MgCdTe2 [Cm] / r2SCAN+rVV10 / C$_{V}$,m at 50 K: 45.2 J/(mol K) / C$_{V}$,m at 100 K: 72.8 J/(mol K) / C$_{V}$,m at 200 K: 90.8 J/(mol K) / C$_{V}$,m at 298 K: 95.6 J/(mol K) / C$_{V}$,m at 600 K: 98.8 J/(mol K) / C$_{V}$,m at 1000 K: 99.2 J/(mol K)
SnGeMoO$_{6}$ [#102] / r2SCAN / C$_{V}$,m at 50 K: 14.4 J/(mol K) / C$_{V}$,m at 100 K: 55.8 J/(mol K) / C$_{V}$,m at 200 K: 125.1 J/(mol K) / C$_{V}$,m at 298 K: 163.8 J/(mol K) / C$_{V}$,m at 600 K: 205.2 J/(mol K) / C$_{V}$,m at 1000 K: 216.9 J/(mol K)
Mn$_{3}$B$_{4}$ [#71] / r2SCAN / C$_{V}$,m at 50 K: 4.9 J/(mol K) / C$_{V}$,m at 100 K: 32.2 J/(mol K) / C$_{V}$,m at 200 K: 84.7 J/(mol K) / C$_{V}$,m at 298 K: 117.6 J/(mol K) / C$_{V}$,m at 600 K: 155.4 J/(mol K) / C$_{V}$,m at 1000 K: 167.3 J/(mol K)
4Hc-tantalum diselenide (TaSe2) [#186] / r2SCAN+rVV10 / C$_{V}$,m at 50 K: 21.0 J/(mol K) / C$_{V}$,m at 100 K: 47.7 J/(mol K) / C$_{V}$,m at 200 K: 66.0 J/(mol K) / C$_{V}$,m at 298 K: 70.5 J/(mol K)
CdBeTe2 [Pna21] / r2SCAN+rVV10 / C$_{V}$,m at 50 K: 38.8 J/(mol K) / C$_{V}$,m at 100 K: 63.2 J/(mol K) / C$_{V}$,m at 200 K: 82.8 J/(mol K) / C$_{V}$,m at 298 K: 90.8 J/(mol K) / C$_{V}$,m at 600 K: 97.2 J/(mol K) / C$_{V}$,m at 1000 K: 98.8 J/(mol K)
BaMnGaF7 [C2/c] / r2SCAN+U / C$_{V}$,m at 50 K: 50 J/(mol K) / C$_{V}$,m at 100 K: 112 J/(mol K) / C$_{V}$,m at 200 K: 185 J/(mol K) / C$_{V}$,m at 298 K: 215 J/(mol K) / C$_{V}$,m at 600 K: 240 J/(mol K) / C$_{V}$,m at 1000 K: 246 J/(mol K)
BaIr2P2 [I4/mmm] / r2SCAN / C$_{V}$,m at 50 K: 40.5 J/(mol K) / C$_{V}$,m at 100 K: 73.0 J/(mol K) / C$_{V}$,m at 200 K: 103.5 J/(mol K) / C$_{V}$,m at 298 K: 114.0 J/(mol K) / C$_{V}$,m at 600 K: 122.0 J/(mol K) / C$_{V}$,m at 1000 K: 123.5 J/(mol K)
Zn$_{2}$SiSe$_{4}$ [#121] / r2SCAN / C$_{V}$,m at 50 K: 56.0 J/(mol K) / C$_{V}$,m at 100 K: 107.1 J/(mol K) / C$_{V}$,m at 200 K: 147.7 J/(mol K) / C$_{V}$,m at 298 K: 161.0 J/(mol K) / C$_{V}$,m at 600 K: 170.8 J/(mol K) / C$_{V}$,m at 1000 K: 172.9 J/(mol K)
Ba$_{2}$AlSbO$_{6}$ [#225] / r2SCAN / C$_{V}$,m at 50 K: 26 J/(mol K) / C$_{V}$,m at 100 K: 81 J/(mol K) / C$_{V}$,m at 200 K: 161 J/(mol K) / C$_{V}$,m at 298 K: 199 J/(mol K) / C$_{V}$,m at 600 K: 234 J/(mol K) / C$_{V}$,m at 1000 K: 244 J/(mol K)
BaSr$_{2}$As$_{2}$ [#164] / r2SCAN+rVV10 / C$_{V}$,m at 50 K: 63.0 J/(mol K) / C$_{V}$,m at 100 K: 101.0 J/(mol K) / C$_{V}$,m at 200 K: 118.0 J/(mol K) / C$_{V}$,m at 298 K: 121.5 J/(mol K) / C$_{V}$,m at 600 K: 124.0 J/(mol K) / C$_{V}$,m at 1000 K: 124.5 J/(mol K)
PtS [P42/mmc] / r2SCAN / C$_{V}$,m at 50 K: 12.0 J/(mol K) / C$_{V}$,m at 100 K: 23.2 J/(mol K) / C$_{V}$,m at 200 K: 37.2 J/(mol K) / C$_{V}$,m at 298 K: 43.2 J/(mol K) / C$_{V}$,m at 600 K: 48.0 J/(mol K) / C$_{V}$,m at 1000 K: 49.2 J/(mol K) [measured: heat capacity 43.4 J/(mol K) (298.15 K)]
Ag$_{2}$GaAlO$_{4}$ [#164] / r2SCAN / C$_{V}$,m at 50 K: 26.4 J/(mol K) / C$_{V}$,m at 100 K: 62.4 J/(mol K) / C$_{V}$,m at 200 K: 119.2 J/(mol K) / C$_{V}$,m at 298 K: 152.0 J/(mol K) / C$_{V}$,m at 600 K: 184.8 J/(mol K) / C$_{V}$,m at 1000 K: 194.4 J/(mol K)